Calculated properties

We ran r²SCAN on SrLaPt6P2 (P2/m) and found that its conventional cell volume is 184.0 Å³ and its number of formula units Z is 1.

We ran r²SCAN on Dy$_2$Ni$_2$Sn (Immm) and found that its unit-cell volume is 196.0 Å³ and its number of atoms in the cell is 10.

When FeB-type titanium monosilicide is calculated with PET-OMat (a learned potential that was trained on PBE), at its own relaxed structure and not DFT's, the unit-cell volume is 119.6 Å³ and the number of formula units Z is 4.

We ran PBEsol on Cd$_2$HgSeTe$_2$ (Imm2) and found that its cell volume V is 388.5 Å³ and its number of formula units Z is 2.

When α-lithium metaborate is calculated with vdW-DF3-opt2, the unit cell volume is 146.6 Å³ and the number of formula units Z is 4.

We ran r2SCAN+U on SrMn$_4$O$_5$ (C2) and found that its conventional cell volume (40 atoms) is 575.2 Å³.

When Mg$_3$CuAg$_4$ (I4/mmm) is calculated with r²SCAN, the cell volume V (16 atoms) is 271.2 Å³.

We ran MACE-MPA-0+D3(BJ) (machine-learned potential) on ScSeCl (P63mc) and found that its volume of the unit cell (Z = 2) is 147.6 Å³ and its volume per atom is 24.59 Å³.

We ran SevenNet-0 (machine-learned potential) on Fe$_3$Co$_2$Ni$_7$ (P-4m2) and found that its unit-cell volume (12 atoms) is 132.8 Å³.

When Cu$_3$Pb (R-3m) is calculated with PBEsol, the volume of the conventional unit cell (hexagonal axes, 36 atoms) is 546.1 Å³.

When cubic strontium titanate is calculated with rigid-ion Morse (force field), the conventional cell volume (Z = 1) is 60.36 Å³.

We ran r²SCAN on NiAu$_2$Cu (Pmmm) and found that its unit-cell volume is 56.83 Å³, its number of formula units Z is 1 and its volume per atom is 14.21 Å³.

We ran PBEsol on SrSbH (P1) and found that its unit cell volume is 145.9 Å³ and its number of formula units Z is 2.

When Pb$_2$ZrO$_2$Se$_2$ (I4/mmm) is calculated with LDA, the unit cell volume (Z = 2) is 271.8 Å³ and the volume per atom is 19.42 Å³.

We ran r²SCAN on Ir2Pt3Ga (C2/m) and found that its volume of the unit cell (Z = 4) is 354.5 Å³.

We ran r²SCAN on ordered Ga$_{0.8}$Al$_{0.2}$P (I-4m2) and found that its volume of the unit cell (20 atoms) is 405.7 Å³ and its volume per atom is 20.29 Å³.

We ran PBEsol on ordered Al$_{0.5}$Ga$_{0.5}$N (P-3m1) and found that its conventional cell volume is 106.2 Å³ and its number of atoms in the cell is 12.

When Mg6Ag5In (Immm) is calculated with r²SCAN, the cell volume V (Z = 2) is 448.1 Å³ and the volume per atom is 18.67 Å³.

When Ho4SnTe3 (I4/mmm) is calculated with r2SCAN+rVV10, the conventional cell volume is 458.1 Å³, the number of atoms in the cell is 16 and the volume per atom is 28.63 Å³.

When Re4Ir5B (P-6m2) is calculated with r²SCAN, the unit cell volume is 135.6 Å³, the number of atoms in the cell is 10 and the volume per atom is 13.56 Å³.

When CuIn$_4$ScO$_8$ (F-43m) is calculated with PBEsol, the volume of the unit cell is 732.7 Å³ and the number of formula units Z is 4.

When Ga$_3$Al$_2$P$_4$Bi (R3m) is calculated with r2SCAN+rVV10, the cell volume (hexagonal axes) is 665.0 Å³ and the number of formula units Z is 3.

When Li$_2$BaMg$_2$Si$_2$ (R-3m) is calculated with HSE06, the unit-cell volume (hexagonal axes) is 469.8 Å³ and the number of formula units Z is 3.

We ran PBEsol on In$_2$Au$_4$SbBi (Fmmm) and found that its unit-cell volume (32 atoms) is 738.1 Å³.

We ran PET-OMat-S (machine-learned potential) on CaTiSb$_2$ (R-3m) and found that its conventional cell volume (hexagonal axes, 12 atoms) is 318.1 Å³.

We ran optB88-vdW on MoVIr$_2$ (P4/mmm) and found that its cell volume (4 atoms) is 58.00 Å³.

When Sn$_4$Se$_3$S$_5$ (Cm) is calculated with HSE06+D3(BJ), the volume of the conventional unit cell is 549.2 Å³, the number of formula units Z is 2 and the volume per atom is 22.88 Å³.

We ran PBEsol on Sc$_2$GaAlO$_6$ (R3) and found that its volume of the unit cell (hexagonal axes) is 306.1 Å³ and its number of formula units Z is 3.

When SrNi$_2$In$_2$ (C2/m) is calculated with r²SCAN, the cell volume V (Z = 2) is 213.6 Å³.

When VGe$_2$ (vanadium digermanide) (I4/mmm) is calculated with r²SCAN, the unit-cell volume is 86.88 Å³ and the number of atoms in the cell is 6.

When Ba$_2$Pd$_6$CuSi (C2/m) is calculated with r²SCAN, the volume of the unit cell (Z = 2) is 419.0 Å³.

We ran PBE on Ag$_4$CuNiSn$_2$ (Pmm2) and found that its unit cell volume (Z = 1) is 140.2 Å³.